DFT results

We ran DFT (r2SCAN) on MgAlB (F-43m) and found that its total magnetic moment per atom is 0.00 Bohr magnetons per atom. When hexagonal NaBaP (P$\bar{6}$2m, no. 189) is calculated with optB86b-vdW, the total magnetic moment per atom is 0.00 Bohr magnetons per atom.